With vdW-DF3-opt2, we obtain for C2N2 [Pbca] (at 2 GPa) a hole effective mass (harmonic mean over directions) of 2.700 m₀. Calculations on orthorhombic AlO₆Y₃ [#36] with HSE06 yield an E_f of -3.58 eV per atom. With r2SCAN, we obtain for SrWN3 [C2/m] an electron effective mass at 10° from the a axis of 0.86 m₀, an effective electron mass in the b direction of 1.1 m₀ and an electron effective mass along a direction 10° from the reciprocal axis c* of 3.1 m₀. Calculations on tetragonal Ti₅WZn₄ [#123] with r2SCAN yield a D(EF) with spin-orbit interaction of 0.51 per eV per atom and a binding energy per atom relative to free atoms (SOC included) of 3.87 eV per atom. Calculations on orthorhombic CoY₄ [#43] with r2SCAN yield a resistivity–mean free path product along the worst axis of 45.0 ×10⁻¹⁶ Ω m² and a spin polarization of the current of 25 %. Calculations on an orthorhombic Ag₂Al₅Sr(011) slab [#71] (outermost layer half a layer of Sr, subsurface Al) with r2SCAN yield an E_vac − EF of 2.95 eV. Calculations on chalcopyrite AgGaSe₂ (+1.6% uniaxial strain along [110]) with PBEsol yield a frequency of the lowest Γ-point optical mode (negative values denote imaginary frequencies) of 24.20 cm⁻¹. Calculations on a native oxygen interstitial in monoclinic Cd₂H₂O₆S [#15] (in the growth that favours it most) with r2SCAN with HSE06 band edges yield a ΔEf(q = +2) with the Fermi energy at the VBM of 1.79 eV, a ΔEf(q = +1) with the Fermi energy at the VBM of 1.49 eV, a ΔEf(q = 0) with the Fermi energy at the VBM of 2.74 eV, a ΔEf(q = -1) with the Fermi energy at the VBM of 6.36 eV and a ΔEf(q = -2) with the Fermi energy at the VBM of 9.03 eV.